r²SCAN run on orthorhombic PtRh (Pmmn) finished: intrinsic resistivity at 300 K = 10 μΩ·cm
r²SCAN run on trigonal ZrNiCuAl (P-3m1) finished: intrinsic resistivity at 300 K = 29 μΩ·cm
PBEsol run on orthorhombic W3MoC4 (Pmm2) finished: intrinsic resistivity at 300 K = 10 μΩ·cm
PBEsol run on ZnSc4Zr (P4/mmm) finished: intrinsic resistivity at 300 K = 74 μΩ·cm
PBEsol run on YScCSe (P63mc) (remark: doubtful) finished: intrinsic resistivity at 300 K = 99 μΩ·cm
r²SCAN run on La3Mg3In8 (Immm) finished: intrinsic resistivity at 300 K = 47 μΩ·cm
r²SCAN run on Ti2AlC MAX phase (P63/mmc) finished: intrinsic resistivity at 300 K = 11 μΩ·cm [expt.: resistivity 36 μΩ cm (211 MAX phase, 300 K)]
r²SCAN run on orthorhombic CaLaSn2 (Amm2) finished: intrinsic resistivity at 300 K = 88 μΩ·cm
PBEsol+SOC run on orthorhombic CaAu2 (Imma) finished: intrinsic resistivity at 300 K = 12 μΩ·cm
r²SCAN run on SrIrZnGa (R3m) finished: intrinsic resistivity at 300 K = 34 μΩ·cm
r²SCAN run on hexagonal Ti6AgAl (P-6m2) (remark: doubtful) finished: intrinsic resistivity at 300 K = 180 μΩ·cm
PBEsol run on rhombohedral Ca2Cu3Sn (R-3m) finished: intrinsic resistivity at 300 K = 19 μΩ·cm